{"formula": "Nb5Pb", "sg": "Cmmm", "xc": "DFT-HSE06", "volume of the conventional unit cell (Z = 2) [Å³]": 223.8}
{"formula": "Cs3CuC4", "sg": "R-3m", "xc": "DFT-r2SCAN", "unit-cell volume (hexagonal axes, Z = 3) [Å³]": 728.2}
{"formula": "InGaTeSe", "sg": "Ima2", "xc": "DFT-r2SCAN", "unit cell volume [Å³]": 457.9, "number of formula units Z": 4, "volume per atom [Å³]": 28.62}
{"formula": "Na2CuMnO4", "sg": "C2/m", "xc": "r2SCAN+U", "unit-cell volume [Å³]": 163.4, "number of atoms in the cell": 16}
{"formula": "CrV2Te4", "sg": "Cm", "xc": "PET-OMat-S (machine-learned potential)", "remark": "doubtful: it relaxed to a cell whose proportions differ from the given one's by over 8%", "unit-cell volume [Å³]": 340.6, "number of formula units Z": 2}
{"formula": "KSn2Se2S2", "sg": "P1", "xc": "PET-MAD-S 1.6 (machine-learned potential)", "cell volume V (Z = 2) [Å³]": 442.1}
{"formula": "Ag2FeVS4", "sg": "Amm2", "xc": "DFT-r2SCAN", "remark": "not the ground state", "unit-cell volume (32 atoms) [Å³]": 680.1}
{"formula": "Sm3MnAlS7", "sg": "P63", "xc": "DFT-r2SCAN", "unit-cell volume [Å³]": 517.9, "number of atoms in the cell": 24}
{"formula": "B2NAs", "sg": "R3m", "xc": "WC", "unit cell volume (hexagonal axes, 12 atoms) [Å³]": 116.8}
{"formula": "zinc orthogermanate", "sg": "Cmmm", "xc": "DFT-r2SCAN", "unit cell volume [Å³]": 145.3, "number of atoms in the cell": 14, "volume per atom [Å³]": 10.38}
{"formula": "CuS", "sg": "Pmmn", "xc": "PBE+D3(BJ)", "conventional cell volume [Å³]": 61.25, "number of atoms in the cell": 4, "volume per atom [Å³]": 15.31}
{"formula": "MnAuAl4", "sg": "I422", "xc": "DFT-PBE", "unit-cell volume [Å³]": 197.1, "number of atoms in the cell": 12, "volume per atom [Å³]": 16.43}
{"formula": "Ti2TaW3", "sg": "Cmmm", "xc": "DFT-r2SCAN", "cell volume V (12 atoms) [Å³]": 194.6}
{"formula": "tetrafluorobenzene", "sg": "P21/c", "xc": "r2SCAN+D3(BJ)", "unit-cell volume (24 atoms) [Å³]": 261.5}
{"formula": "CuBe3AlO5", "sg": "R3m", "xc": "r2SCAN+U", "unit cell volume (hexagonal axes) [Å³]": 240.0, "number of atoms in the cell": 30}
{"formula": "VTaNbC3", "sg": "P-3m1", "xc": "r2SCAN+rVV10", "conventional cell volume (Z = 2) [Å³]": 125.0}
{"formula": "KLiCu2Br4", "sg": "I222", "xc": "HISS", "unit-cell volume [Å³]": 457.8, "number of formula units Z": 2}
{"formula": "CGe2Si5", "sg": "I-42m", "xc": "DFT-PBEsol", "unit cell volume [Å³]": 280.9, "number of atoms in the cell": 16, "volume per atom [Å³]": 17.56}
{"formula": "Cs4KRb3Hg4Te4", "sg": "P222", "xc": "DFT-HSE06", "volume of the conventional unit cell [Å³]": 696.6, "number of formula units Z": 1}
{"formula": "SrMg3SiN4", "sg": "I41/a", "xc": "rVV10", "conventional cell volume (144 atoms) [Å³]": 1849, "volume per atom [Å³]": 12.84}
{"formula": "RuNi2Si", "sg": "Fm-3m", "xc": "MACE-MPA-0 (machine-learned potential)", "unit cell volume [Å³]": 190.0, "number of atoms in the cell": 16, "volume per atom [Å³]": 11.87}
{"formula": "Hf2TiGeO8", "sg": "P2", "xc": "PET-OMat-S (machine-learned potential)", "unit cell volume (Z = 1) [Å³]": 152.8}
{"formula": "Er2Tl3In3", "sg": "Pmmm", "xc": "r2SCAN+rVV10", "unit cell volume [Å³]": 196.1, "number of atoms in the cell": 8}
{"formula": "BaSrPb4Te6", "sg": "C2/m", "xc": "DFT-PBEsol", "cell volume [Å³]": 848.7, "number of atoms in the cell": 24}
{"formula": "dirhodium trisulfide", "sg": "R-3c", "xc": "DFT-r2SCAN", "unit cell volume (hexagonal axes) [Å³]": 489.9, "number of atoms in the cell": 30, "volume per atom [Å³]": 16.33}
{"formula": "ScSeS", "sg": "P-1", "xc": "r2SCAN+rVV10", "volume of the unit cell [Å³]": 126.5, "number of atoms in the cell": 6, "volume per atom [Å³]": 21.08}
{"formula": "BaGeO3", "sg": "R32", "xc": "MACE-MPA-0+D3(BJ) (machine-learned potential)", "unit cell volume (hexagonal axes, 30 atoms) [Å³]": 439.1}
{"formula": "BaLuTe2F", "sg": "P4/mmm", "xc": "DFT-PBEsol", "volume of the unit cell [Å³]": 148.1, "number of formula units Z": 1}
{"formula": "LaCo2AlO5", "sg": "P3c1", "xc": "r2SCAN+U", "cell volume (54 atoms) [Å³]": 618.8}
{"formula": "Ca3Al2S6", "sg": "R3", "xc": "DFT (LDA)", "conventional cell volume (hexagonal axes) [Å³]": 764.9, "number of atoms in the cell": 33}
{"formula": "rocksalt stannous telluride", "sg": "Fm-3m", "xc": "DFT (LDA)", "unit cell volume [Å³]": 240.6, "number of atoms in the cell": 8}
{"formula": "CaCu2Sn2", "sg": "I4/mmm", "xc": "DFT-PBEsol", "unit cell volume (Z = 2) [Å³]": 209.0}